Calculations on Fdd2 Ag2O3(010) on P-4m2 InGaAs2(100) [zincblende (110)] with r2SCAN+rVV10 with HSE06 band edges yield a valence band offset ΔE_v (positive if lower in InGaAs2) of -1.18 eV and a conduction band offset ΔE_c (positive if lower in InGaAs2) of -0.03 eV.

With LDA, we obtain for Cs2HgI (Cmcm, no. 63) (remark: doubtful) an average DOS within approximately ±0.2 eV of the Fermi level of 0.392 states/eV per atom.

With r2SCAN+rVV10, we obtain for CaY3Te4 (Cmmm, no. 65) a Ca 3d partial density of states at the Fermi level per eV per Ca atom of 0.30, an Y 4d partial density of states at the Fermi level per eV per Y atom of 1.05, a Te 5s partial density of states at the Fermi level per eV per Te atom of 0.006 and a Te 5p partial density of states at the Fermi level per eV per Te atom of 0.074.

Calculations on Pt5Ga3 on a Ge (110) substrate with r2SCAN with HSE06 band edges (remark: this method failed its lab check) yield a Schottky barrier height for electrons of 0.69 eV and a Schottky barrier height for holes of -0.03 eV.